Calculated properties

MgPt₂Si(21-30) surface (P6₃/mmc) by DFT-r2SCAN => work function 4.4 eV